Simulation summary

RbVF4 (C2/c) by r2SCAN+U => hull distance 6 meV atom⁻¹, ρ 3.85 g/cm^3
hexagonal manganese titanium oxide (MnTi<sub>3</sub>O<sub>8</sub>) (P6<sub>3</sub>mc, No. 186) by r2SCAN+U => hull distance 101 meV atom⁻¹, ρ 4.11 g/cm^3